orthorhombic As₂Se₃ in Pnma, no. 62 by r2SCAN+rVV10 => energy offset between the first and second valence bands 0.00 eV
cubic cadmium lutetium nitride CdLu₃N in Pm-3m, no. 221 by MACE-MPA-0 (machine-learned potential) => aggregate compressional wave velocity VP 3.954 km s⁻¹, transverse acoustic velocity vT in polycrystalline form 2.277 km s⁻¹, Debye temperature from elastic constants 274.3 K
RhSnTe4 in C2/m by r2SCAN+rVV10 => band center ε_5s − EF of occupied Te states -11.15 eV, Te 5p orbital occupancy per atom 4.1, band center ε_5p − EF of occupied Te states -2.75 eV
monoclinic cesium rubidium bromide Cs₂Rb₃Br₅ in C2/m, no. 12, interstitial hydrogen (Hᵢ), at the chemical potential limit most favorable to the defect by r2SCAN+rVV10 with HSE06 band edges => E_form (EF at midgap) 1.97 eV
Sr2Pd2Ga3 in C2/m by DFT-r2SCAN => strontium electric field gradient (Vzz) -8.66 ×10²¹ V/m², EFG asymmetry parameter η at the Sr site 0.58, absolute value of the nuclear quadrupole coupling constant of strontium 63.9 MHz, highest NQR transition frequency for Sr 10.4 MHz, palladium electric field gradient (Vzz) 8.86 ×10²¹ V/m², EFG asymmetry parameter η at the Pd site 0.61
tetragonal barium magnesium oxide BaMgO₂ in P4/nmm, no. 129 by vdW-DF3-opt1 => theoretical band-gap energy 2.73 eV
rhombohedral indium gallium fluoride InGaF₆ in R-3, no. 148, neutral vacant indium site (Va_In), μ_In at the In-rich limit by DFT-r2SCAN => formation enthalpy 14.79 eV
trigonal hafnium selenide HfSe₂ in P-3m1, no. 164 by AMSET without the carriers' screening of phonons (r2SCAN's bands fitted to HSE06's, with spin-orbit coupling) => fraction of electron scattering due to polar phonons in the pure crystal at 600 K 96 %, AMSET peak σS² along the most favourable axis divided by σS² along the least favourable axis at equal n-type doping and 600 K 47.6, n-type PF_max at 600 K (AMSET, best axis) 42.3 μW/(cm K²), electrical conductivity at an electron concentration of 10¹⁹ cm⁻³ and 600 K (AMSET) 23 S/cm, μe (n = 10¹⁹ cm⁻³, 600 K, AMSET) 14 cm2/V·s
La3RhAu in Cmcm by DFT-r2SCAN => real relative permittivity (n² − k²) at 633 nm -7.4, dielectric loss factor ε″ at 633 nm wavelength 13
Sr2Au3ZnSn4 in P-4m2 by DFT-r2SCAN => real relative permittivity (n² − k²) at 633 nm 1.4, dielectric loss factor ε″ at 633 nm wavelength 17
Hf3Ti3Ge2Si in P-62m by DFT-r2SCAN => N(EF) with SOC 0.47 per eV per atom
Fm-3m NiO(100) on P42/mnm TiO2(100) by r2SCAN+rVV10 with HSE06 band edges => ΔEv (NiO relative to TiO₂) 0.754 eV, ΔEc (NiO relative to TiO₂) 2.01 eV
rhombohedral Zr₅C₄O in R-3m, no. 166 by DFT-r2SCAN => average volume per atom 12.9 A^3/atom
MnTeSe4 in C2/m, at 600 K by r2SCAN+rVV10 => v_median of heat carriers along the axis of largest κ 1.6 km s⁻¹, median lifetime of phonons carrying heat along the best-conducting direction 5.0 ps
La6Si7Br3 in Pmmn by DFT-r2SCAN => La 5d orbital occupancy per atom 2.1, band center ε_5d − EF of occupied La states -2.76 eV, La 4f orbital occupancy per atom 0.2, band center ε_4f − EF of occupied La states -2.12 eV, Si 3p orbital occupancy per atom 2.8, band center ε_3p − EF of occupied Si states -3.01 eV
monoclinic PtSe₂Br₂ in C2/m, no. 12, 2D sheet, 3 monolayers by r2SCAN+D3(BJ) => cleaving energy 0.33 J/m^2
monoclinic thallium copper mercury bromide Tl₂CuHgBr₆ in C2/m, no. 12 by r2SCAN+rVV10 => energy separation to the next valence band of the same spin 0.37 eV
ScMgB4 in P6/mmm by DFT-r2SCAN => average QTAIM atomic volume of Sc 9.1 Å3, average QTAIM atomic volume of Mg 5.0 Å3, average QTAIM atomic volume of B 11.2 Å3
trigonal SrVTeO₆ in P312, no. 149 by r2SCAN and HSE06 (remark: signs depend on the cell's orientation) => piezoelectric coefficient d14 4.2 pC/N, piezoelectric coefficient d22 2.4 pC/N
Ag2CdI4 in I-42m by r2SCAN+rVV10 and r2SCAN (remark: signs depend on the cell's orientation) => piezoelectric stress coefficient e14 -0.21 C/m2, piezoelectric stress coefficient e36 -0.24 C/m2
triclinic C₈H₁₁NO₃S₂ in P-1, no. 2 by r2SCAN+rVV10 => average QTAIM atomic volume of C 8.8 Å3, average QTAIM atomic volume of H 6.2 Å3, average QTAIM atomic volume of O 14.2 Å3, average QTAIM atomic volume of N 9.7 Å3, average QTAIM atomic volume of S 27.1 Å3
orthorhombic Ti₃MoC₃N in Amm2, no. 38 by DFT-r2SCAN => intrinsic resistivity at 300 K 34.5 μΩ·cm
rhombohedral bismuth nickel oxide BiNiO₃ in R3, no. 146 by r2SCAN+U and HSE06 => peak electromechanical coupling k² of the shear thickness mode 1.1 %, largest effective e31 of a substrate-clamped film 0.74 C/m2, (e31,f²/ε)_max 3.2 GPa
double perovskite Ca₂MgWO₆ by DFT-r2SCAN => electron Fröhlich coupling constant 3.47, polaron binding energy E_pol (electron) 278 meV, conduction-band polaron mass 3.8 m₀, mean polar LO phonon energy 76 meV
orthorhombic bismuth indium sulfide Bi₃InS₆ in Cmc2₁, no. 36 by r2SCAN + SOC => valence-band spin splitting Δv 21 meV, spin splitting of the conduction band 640 meV
LiNiO2 in C2/m by r2SCAN+U => average volume per atom 8.4 A^3/atom
YPdAs2 in I4/mmm by DFT-r2SCAN => ρλ product along the least favorable axis 27.8 ×10⁻¹⁶ Ω m²
RbPaSe2S in P4/mmm by r2SCAN+rVV10 => selenium electric field gradient (Vzz) -1.89 ×10²¹ V/m², EFG asymmetry parameter η at the Se site 0.53, sulfur electric field gradient (Vzz) -1.35 ×10²¹ V/m², EFG asymmetry parameter η at the S site 0.00, absolute value of the nuclear quadrupole coupling constant of sulfur 2.27 MHz, highest NQR transition frequency for S 1.14 MHz
triclinic C₁₀H₉Cl₂NO₃ in P-1, no. 2 by r2SCAN+rVV10 => enthalpy of formation -0.35 eV/atom
rhombohedral Y₂CO in R-3m, no. 166 by DFT-r2SCAN => yttrium electric field gradient (Vzz) 2.78 ×10²¹ V/m², EFG asymmetry parameter η at the Y site 0.00, carbon electric field gradient (Vzz) 0.44 ×10²¹ V/m², EFG asymmetry parameter η at the C site 0.00, oxygen electric field gradient (Vzz) -1.51 ×10²¹ V/m², EFG asymmetry parameter η at the O site 0.00
tetragonal SnRuSbO₆ in P4₂nm, no. 102 by DFT-r2SCAN => highest spin moment in any atom-centred sphere 0.64 Bohr magnetons, energy by which the best altermagnetic configuration is favored over the best non-altermagnetic one -1.6 meV per magnetic atom
cubic NiAl(110) deposited on cubic GaP(110) by r2SCAN+rVV10 with HSE06 band edges (remark: this method failed a lab check: a barrier's change between two metals on one substrate) => electron injection barrier 0.91 eV, hole injection barrier 1.30 eV